DFT results

formula, symmetry, functional, result
V7AlN2, Fm-3m, DFT (r2SCAN), G_Hill 75.20 GPa; Hill Young's modulus EH 203.6 GPa; elastic tensor component C11 340.6 GPa; elastic tensor component C12 177.3 GPa; elastic tensor component C44 71.20 GPa; VRH Poisson's ratio 0.354
LuSc4, "I4/mmm, #139", PET-OMat-S (machine-learned potential), G_Hill 21.47 GPa; Hill Young's modulus EH 55.86 GPa; Γ-point frequency of the computational cell's topmost phonon branch 194.3 1/cm; VRH Poisson's ratio 0.301; longitudinal wave velocity of the polycrystalline aggregate 4.046 km/s; isotropic aggregate VS 2.159 km/s